| Compound | Space group | Theory | Result |
|---|---|---|---|
| Ac2GaAlO6 | Fm-3m, no. 225 | HSE06 hybrid DFT | calculated lowest direct bandgap 5.57 eV |
| ZrVI6 | P-31m, no. 162 | r²SCAN+U+rVV10 shifted to the HSE06 gap | calculated absorption edge offset above E_g 0.03 eV; photon energy hν at the 10 per micron onset of direct absorption 2.22 eV; α at 589 nm (direct transitions only) 0.00 per μm; ideal solar cell efficiency η (thickness L = 0.5 μm, direct absorption) 18.0 % |